First-principles data

- CHN5O3 (Cc, #9), uniaxial [001] strain of -0.8%: mTASK (remark: doubtful) m_h* (harmonic average over directions) 5.201 m₀
- C4 Ca1 S4 (I4_1/amd, #141): DFT-LDA (remark: doubtful) m_h* (harmonic average over directions) 1.782 m₀